rhombohedral CoIr₂Pd₂ (R3̄m, no. 166)
functional: DFT-r2SCAN
unit cell volume (hexagonal axes, Z = 6): 417.9 Å³

Be4SeS3 (P-43m)
functional: r2SCAN+rVV10
unit cell volume: 119.8 Å³
number of atoms in the cell: 8
volume per atom: 14.98 Å³

rhombohedral Mg₂AuN (R3̄m, no. 166)
functional: DFT-r2SCAN
volume of the conventional unit cell (hexagonal axes): 172.7 Å³
number of formula units Z: 3

orthorhombic CuTaS₃ (Pnma, no. 62)
functional: r2SCAN+rVV10
unit-cell volume (Z = 4): 388.6 Å³

cubic LaYIr₄ (F4̄3m, no. 216)
functional: DFT-r2SCAN
unit cell volume (Z = 4): 443.5 Å³
volume per atom: 18.48 Å³

cubic ScTiW₄ (F4̄3m, no. 216)
functional: SevenNet-0 (machine-learned potential)
volume of the unit cell (24 atoms): 434.6 Å³

rock-salt CdTe (Fm-3m)
functional: WC
unit cell volume (Z = 4): 213.7 Å³

tetragonal HfTa₂Sb (P4₂/mmc, no. 131)
functional: DFT-r2SCAN
cell volume V: 153.3 Å³
number of atoms in the cell: 8
volume per atom: 19.16 Å³

B2 TiRu (Pm3̄m, no. 221)
functional: PET-OMat-S (machine-learned potential)
volume of the conventional unit cell (2 atoms): 29.24 Å³
volume per atom: 14.62 Å³

Fe3Pd (Pmmn)
functional: DFT-PBEsol
conventional cell volume: 98.90 Å³
number of formula units Z: 2

monoclinic Ba₂SO₅ (C2, no. 5)
functional: DFT-PBEsol
unit cell volume: 283.8 Å³
number of atoms in the cell: 16

monoclinic Y₂Sc₂InGaN₆ (C2, no. 5)
functional: DFT-PBEsol
unit cell volume: 295.4 Å³
number of formula units Z: 2

orthorhombic Hg₂Mn₃Se₄Te (Imm2, no. 44)
functional: DFT-r2SCAN
unit cell volume (Z = 2): 568.5 Å³

trigonal LaSnSbO₆ (P312, no. 149)
functional: DFT-PBEsol
unit cell volume: 128.1 Å³
number of atoms in the cell: 9

monoclinic As₂TeSe₂ (C2/m, no. 12)
functional: r2SCAN+rVV10
cell volume V: 521.4 Å³
number of formula units Z: 4

monoclinic AgBi(IO₃)₄ (Cc, no. 9)
functional: r2SCAN+rVV10
volume of the unit cell (144 atoms): 2212 Å³

rhombohedral Ca₂Co₃P (R3̄m, no. 166)
functional: PET-OMat-S (machine-learned potential)
conventional cell volume (hexagonal axes, 18 atoms): 267.5 Å³
volume per atom: 14.86 Å³

orthorhombic Co₈Al₃B₆ (Cmmm, no. 65)
functional: DFT-r2SCAN
volume of the unit cell: 304.0 Å³
number of formula units Z: 2

monoclinic KAcW₂O₈ (C2/m, no. 12)
functional: DFT-r2SCAN
unit-cell volume: 724.3 Å³
number of formula units Z: 4

triclinic (H₃O)ZnAsO₄ (P1, no. 1)
functional: DFT-r2SCAN
cell volume (10 atoms): 109.6 Å³

Y3PdZn2 (P4/mmm)
functional: r2SCAN+SOC
unit cell volume: 132.9 Å³
number of atoms in the cell: 6

tetragonal Sr₂SbNbO₆ (P4/mmm, no. 123)
functional: DFT-PBE
volume of the conventional unit cell: 147.1 Å³
number of atoms in the cell: 10

trigonal Ag₂GaAl₂C (P3̄, no. 147)
functional: DFT-r2SCAN
conventional cell volume (54 atoms): 847.8 Å³

Li2HgGeS3Se (Cm)
functional: DFT-PBEsol
volume of the unit cell (Z = 2): 349.8 Å³

monoclinic Y₂TaNbO₈ (C2, no. 5)
functional: optB88-vdW
volume of the unit cell (24 atoms): 299.2 Å³
volume per atom: 12.47 Å³

orthorhombic LaNi₃Rh₂ (Cmmm, no. 65)
functional: DFT-r2SCAN
unit cell volume: 183.0 Å³
number of formula units Z: 2

tetragonal Li₃Pt₂Bi₂ (I4̄2d, no. 122)
functional: r2SCAN+rVV10
unit cell volume: 514.1 Å³
number of formula units Z: 4

orthorhombic Y₄PS₃ (Cmmm, no. 65)
functional: DFT-r2SCAN
volume of the unit cell: 345.8 Å³
number of atoms in the cell: 16

tetragonal NiAu₄ (I4/mmm, no. 139)
functional: EAM (force field)
volume of the conventional unit cell: 158.2 Å³
number of atoms in the cell: 10
volume per atom: 15.82 Å³

monoclinic KAuCl₂ (C2/m, no. 12)
functional: DFT-r2SCAN
cell volume (Z = 2): 301.3 Å³

tetragonal CaPdTe (I4₁md, no. 109)
functional: DFT-r2SCAN
volume of the unit cell: 302.5 Å³
number of formula units Z: 4

orthorhombic ThGe (Cmcm, no. 63)
functional: DFT-r2SCAN
unit cell volume: 436.8 Å³
number of formula units Z: 8